Calculated properties

Zn2Hg2MgS5 in R3m was studied in PET-MAD-S 1.6 (machine-learned potential), where its lowest optical-branch frequency at the BZ center (negative for an imaginary mode) equals 20.04 cm-1, its average κ_L at 300 K equals 1.736 W m⁻¹ K⁻¹, its κ_L (⊥ c, 300 K) equals 2.349 W m⁻¹ K⁻¹, its κ_ph ∥ c at 300 K equals 0.512 W m⁻¹ K⁻¹ and its average κ_L at 300 K (isotopically pure) equals 1.787 W m⁻¹ K⁻¹.